Simulation summary

MgMnNiAl [F4̄3m, no. 216] by r2SCAN → net magnetisation 4.0 μB per formula unit
Cr₄SnSe₈ [F4̄3m, no. 216] by r2SCAN → net magnetisation 11.93 μB per formula unit
Pb₅Sn₂Te₈ [P3̄m1, no. 164] by r2SCAN → net magnetisation 0.00 μB per formula unit
Zn₇PdIn₁₆O₃₂ [P4̄3m, no. 215] by r2SCANh (remark: the magnetic order is undecided) → net magnetisation 2.00 μB per formula unit
Ti4MoC5 [R-3m] by r2SCAN → net magnetisation 0.00 μB per formula unit
RbFeH₄ [P4/mmm, no. 123] by PBEsol (remark: not the ground state) → net magnetisation 0.00 μB per formula unit
WIrB₄ [Pmma, no. 51] by r2SCAN → net magnetisation 0.00 μB per formula unit
LuSc2Co [Cmcm] by PBEsol → net magnetisation 0.00 μB per formula unit
Fe₄CoTl₅ [P4/mmm, no. 123] by PBEsol (remark: another spin order may be lower) → net magnetisation 10.09 μB per formula unit
K₂Sn₂Ge₂O₇ [P3̄m1, no. 164] by r2SCAN → net magnetisation 0.00 μB per formula unit
CaNi2P2 [I4/mmm] by PBEsol → net magnetisation 0.00 μB per formula unit
Co₃Ni₂ [C2/m, no. 12] by PBEsol (remark: another spin order may be lower) → net magnetisation 6.17 μB per formula unit